Calculated properties

| Crystal | Symmetry | Functional | Result |
|---|---|---|---|
| CoPdTi6 | Pm-3 | MS-PBEl | cell volume V (8 atoms) 123.5 Å³; volume per atom 15.44 Å³ |
| Co4GePtSi4V2 | I4mm | r2SCAN | cell volume V 281.3 Å³; number of formula units Z 2 |
| SrMg2InSn | Fmm2 | rMS-RPBEl | cell volume V 574.8 Å³; number of formula units Z 4 |
| BaO6Pb2Te | C2/m | r2SCANh | cell volume V 326.2 Å³; number of atoms in the cell 20 |
| BBr6Sc4 | Pbam | r2SCAN+rVV10 | cell volume V (Z = 2) 579.3 Å³; volume per atom 26.33 Å³ |
| Cd4SeTe3 | P-4m2 | PET-OMAD-S (machine-learned potential) | cell volume V (8 atoms) 261.1 Å³ |
| PS4Si3Y8 | R-3m | r2SCAN | cell volume V (hexagonal axes) 1110 Å³; number of atoms in the cell 48; volume per atom 23.12 Å³ |
| AlAsBiIn | Pmmn | PET-OMAD-S (machine-learned potential) | cell volume V 191.1 Å³; number of atoms in the cell 8 |
| FeGe4Mn3 | R3 | r2SCAN | cell volume V (hexagonal axes) 326.6 Å³; number of atoms in the cell 24 |
| CuEu2LiSb2 | P-6m2 | r2SCAN | cell volume V (6 atoms) 152.1 Å³; volume per atom 25.35 Å³ |
| BeLiO4P | Pnn2 | r2SCAN+rVV10 | cell volume V 310.5 Å³; number of atoms in the cell 28 |
| MoRh3Ti4 | P4/mmm | r2SCAN | cell volume V (8 atoms) 120.1 Å³; volume per atom 15.01 Å³ |